Ge-III was studied in Tersoff (force field), where its unit-cell volume equals 261.4 Å³, its number of atoms in the cell equals 12 and its volume per atom equals 21.78 Å³.

ScPt2Ag [P4/mmm] was studied in HSE06, where its unit-cell volume (4 atoms) equals 67.37 Å³ and its volume per atom equals 16.84 Å³.

Within PBE+D3(BJ), hexagonal GaBNP [P-6m2, #187] is found to have a unit-cell volume (Z = 1) of 59.51 Å³ and a volume per atom of 14.88 Å³.

Within r²SCAN+rVV10, cubic BaWO3 [Pm-3m, #221] is found to have a unit-cell volume of 65.95 Å³ and a number of atoms in the cell of 5.

Within r²SCAN+U, monoclinic Ti23RuO48 [Cm, #8] is found to have a unit-cell volume of 1727 Å³, a number of formula units Z of 2 and a volume per atom of 11.99 Å³.

Within MACE-MPA-0 (machine-learned potential), triclinic InGaSc2Al4O12 [P-1, #2] is found to have a unit-cell volume (20 atoms) of 213.9 Å³.

Within PBE+D3(BJ), 2H-AgGaO2 [P6_3/mmc, #194] is found to have a unit-cell volume of 98.67 Å³ and a number of atoms in the cell of 8.

Within PBE, D022 VAl3 is found to have a unit-cell volume (Z = 2) of 118.4 Å³.

Mn3As2 [Pn-3m] was studied in r²SCAN+rVV10, where its unit-cell volume (Z = 2) equals 199.2 Å³ and its volume per atom equals 19.92 Å³.

Within HSE06, VO [Pmmn] is found to have a unit-cell volume of 39.40 Å³ and a number of formula units Z of 2.

Within PBEsol+D4, trigonal InGa2As3 [P3m1, #156] is found to have a unit-cell volume (6 atoms) of 143.8 Å³.

Within r2SCAN, rhombohedral MgSnN2 [R3m, #160] is found to have a unit-cell volume (hexagonal axes) of 168.7 Å³ and a number of formula units Z of 3.

Within r²SCAN+D4, CaZnSSe [P-4m2] is found to have a unit-cell volume of 210.3 Å³, a number of atoms in the cell of 8 and a volume per atom of 26.28 Å³.

L12 TaRh3 [Pm-3m] was studied in PBEsol, where its unit-cell volume equals 56.90 Å³, its number of formula units Z equals 1 and its volume per atom equals 14.23 Å³.

Within PBEsol, orthorhombic Cu2AlB2 [Cmmm, #65] is found to have a unit-cell volume (10 atoms) of 103.6 Å³ and a volume per atom of 10.36 Å³.

Within GFN1-xTB (tight binding), rhombohedral ordered AlP0.5As0.5 [R3m, #160] is found to have a unit-cell volume (hexagonal axes, 12 atoms) of 257.4 Å³.